Cs2Mg5Sn3 [I4/mmm] / r2SCAN meta-GGA / ε2 at 3 eV excluding the intraband (Drude) term 24 / ε2 at 5 eV excluding the intraband (Drude) term 1.9
Sr2NiFeO6 [Fm-3m] / r2SCAN+U / ε2 at 3 eV excluding the intraband (Drude) term 8.9 / ε2 at 5 eV excluding the intraband (Drude) term 1.0
Ca2Pd3Sn [R-3m] / r2SCAN meta-GGA / ε2 at 0.5 eV excluding the intraband (Drude) term 48 / ε2 at 0.75 eV excluding the intraband (Drude) term 53 / ε2 at 1 eV excluding the intraband (Drude) term 59 / ε2 at 1.25 eV excluding the intraband (Drude) term 31 / ε2 at 1.5 eV excluding the intraband (Drude) term 20 / ε2 at 2 eV excluding the intraband (Drude) term 12
Sc2Pd2Sn [R-3m, no. 166] / r2SCAN meta-GGA / ε2 at 3 eV excluding the intraband (Drude) term 16 / ε2 at 5 eV excluding the intraband (Drude) term 8.4
Eu2PI [R-3m, no. 166] / r2SCAN+rVV10 / ε2 at 3 eV excluding the intraband (Drude) term 4.4 / ε2 at 5 eV excluding the intraband (Drude) term 5.8
SrCuZn2Ga [Imm2, no. 44] / r2SCAN meta-GGA / ε2 at 0.5 eV excluding the intraband (Drude) term 58 / ε2 at 0.75 eV excluding the intraband (Drude) term 34 / ε2 at 1 eV excluding the intraband (Drude) term 39 / ε2 at 1.25 eV excluding the intraband (Drude) term 31 / ε2 at 1.5 eV excluding the intraband (Drude) term 30 / ε2 at 2 eV excluding the intraband (Drude) term 19
Sr3Mg2Cu4 [C2/m, no. 12] / r2SCAN meta-GGA / ε2 at 0.5 eV excluding the intraband (Drude) term 104 / ε2 at 0.75 eV excluding the intraband (Drude) term 50 / ε2 at 1 eV excluding the intraband (Drude) term 28 / ε2 at 1.25 eV excluding the intraband (Drude) term 17 / ε2 at 1.5 eV excluding the intraband (Drude) term 13 / ε2 at 2 eV excluding the intraband (Drude) term 7.7
La4SbTe3 [Cmmm, no. 65] / r2SCAN+rVV10 / ε2 at 0.5 eV excluding the intraband (Drude) term 3.4 / ε2 at 0.75 eV excluding the intraband (Drude) term 1.2 / ε2 at 1 eV excluding the intraband (Drude) term 0.93 / ε2 at 1.25 eV excluding the intraband (Drude) term 1.4 / ε2 at 1.5 eV excluding the intraband (Drude) term 1.9 / ε2 at 2 eV excluding the intraband (Drude) term 4.0
Sr3SbSe4 [I4/mmm, no. 139] / r2SCAN+rVV10 / ε2 at 3 eV excluding the intraband (Drude) term 1.6 / ε2 at 5 eV excluding the intraband (Drude) term 4.5
Mg2Ag5In3 [C2/m] / r2SCAN meta-GGA / ε2 at 3 eV excluding the intraband (Drude) term 7.3 / ε2 at 5 eV excluding the intraband (Drude) term 2.1
SrIn4 [C2/m, no. 12] / r2SCAN meta-GGA / ε2 at 0.5 eV excluding the intraband (Drude) term 84 / ε2 at 0.75 eV excluding the intraband (Drude) term 53 / ε2 at 1 eV excluding the intraband (Drude) term 40 / ε2 at 1.25 eV excluding the intraband (Drude) term 35 / ε2 at 1.5 eV excluding the intraband (Drude) term 33 / ε2 at 2 eV excluding the intraband (Drude) term 25
URu2Si2 [I4/mmm] / r2SCAN meta-GGA / ε2 at 3 eV excluding the intraband (Drude) term 14 / ε2 at 5 eV excluding the intraband (Drude) term 9.5